DFT results

| Crystal | Space group | Theory | Magnetocrystalline anisotropy field from self-consistent r2SCAN calculations [T] | Self-consistent magnetic hardness factor κ at the r2SCAN level | (BH)max upper limit (r2SCAN, self-consistent) [kJ/m³] | r²SCAN-calculated μ_0M_s [T] |
|---|---|---|---|---|---|---|
| Mn1 Si1 Ta1 | #62 | DFT-r2SCAN | 1.9 | 1.29 | 67 | 0.58 |